| Crystal | Symmetry | Method | Result |
|---|---|---|---|
| Al3NP2 | P-4m2, tetragonal | PET-MAD-S 1.6 (machine-learned potential) | volume of the conventional unit cell (Z = 2) 198.3 Å³ |
| pre-perovskite PbTiO3 | - | SevenNet-l3i5 (machine-learned potential) | volume of the conventional unit cell (Z = 8) 614.7 Å³ |
| Li2YCuI6 | Pmn21, orthorhombic | r2SCAN+rVV10 | volume of the conventional unit cell 702.6 Å³; number of formula units Z 2 |
| Sc6RuSe2 | P-62m, hexagonal | MACE-MPA-0 (machine-learned potential) | volume of the conventional unit cell (Z = 1) 180.5 Å³ |